cubic Cs3IO (Pm-3m, cubic); r2SCAN+rVV10; cell volume (5 atoms): 194.8 Å³
AgPt3Cu2Al2 (Fmmm); r²SCAN; volume of the conventional unit cell: 448.6 Å³; number of formula units Z: 4
cubic trichromium silicide (Fm-3m, cubic); SevenNet-l3i5 (machine-learned potential); volume of the conventional unit cell (Z = 4): 186.1 Å³
hexagonal CuGeLa (P-6m2, hexagonal); PBEsol+SOC; volume of the conventional unit cell: 63.75 Å³; number of formula units Z: 1; volume per atom: 21.25 Å³
monoclinic GeS8Sb4Sn (Cm, monoclinic); PET-OMAD-S (machine-learned potential); unit-cell volume (28 atoms): 681.4 Å³
cubic NbTa (Pm-3m, cubic); r²SCAN; volume of the unit cell: 36.06 Å³; number of formula units Z: 1; volume per atom: 18.03 Å³
monoclinic O8Ti3Zr (Cm, monoclinic); PBE; cell volume: 310.4 Å³; number of formula units Z: 2; volume per atom: 12.93 Å³
trigonal Ag3AlGa2Se6 (P31m, trigonal); r²SCAN; unit cell volume: 261.0 Å³; number of atoms in the cell: 12